First-principles data

SrMgCdCl6 (P-31c); r²SCAN; r²SCAN energy gap without spin-orbit interaction: 5.12 eV